1. beta-digallium triselenide [Cc]: vdW-DF3-opt2 volume of the conventional unit cell (20 atoms) 497.2 Å³
2. MoP [Pnma]: MACE-MPA-0 (machine-learned potential) volume of the conventional unit cell (8 atoms) 115.3 Å³
3. ScNb2VB4 [Pm]: r2SCAN+rVV10 volume of the conventional unit cell (8 atoms) 88.75 Å³, volume per atom 11.09 Å³
4. rutile molybdenum(IV) oxide [P42/mnm]: revPBE (remark: doubtful: the cells may be in different spin or electronic states, so their differences needn't come from the stated change) volume of the conventional unit cell 70.72 Å³, number of atoms in the cell 6
5. KLiCdS2 [I-4m2]: r²SCAN volume of the conventional unit cell 233.0 Å³, number of formula units Z 2
6. Li2C3Se [P-3m1]: r²SCAN volume of the conventional unit cell 177.0 Å³, number of atoms in the cell 12
7. Li2Ti2Ni2GaAl [P-4m2]: r²SCAN volume of the conventional unit cell 101.4 Å³, number of formula units Z 1
8. Ba2LaBiO6 [Pn-3]: r²SCAN volume of the conventional unit cell (40 atoms) 686.0 Å³